Calculations on the B_i^× defect in Ga4BAs5 (space group I-4) (supercell size: 40 atoms) with DFT-HSE06 yield a theoretical widest gap near the Fermi level of 1.444 eV and a theoretical gap between filled and empty levels of 0.000 eV.